Simulation summary

r2SCAN run on TaZr3BN3 (Cmcm) finished: net moment = 0.00 μB per formula unit
r2SCAN run on ZnRu5Sc6 (Immm) finished: magnetic moment per formula unit = 0.00 μB